DFT results

tetragonal UAsS in P4/nmm / DFT-r2SCAN / electronic density of states N(EF) with SO coupling 0.60 per eV per atom
tetragonal ordered YPt2Sn0.5Ge1.5 in P-4m2 / DFT-r2SCAN / electronic density of states N(EF) with SO coupling 0.61 per eV per atom
Ba2SnGe3 in Fmmm / DFT-r2SCAN / electronic density of states N(EF) with SO coupling 0.43 per eV per atom
Y2Au4ZnGa3 in P-4m2 / DFT-r2SCAN / electronic density of states N(EF) with SO coupling 0.43 per eV per atom